Formula; Space group; Functional; Magnetic moment [μB per formula unit]
FrKMnF5; Pmmm; DFT (PBEsol); 0.00
KAlSi; Cmcm; DFT (r2SCAN); 0.00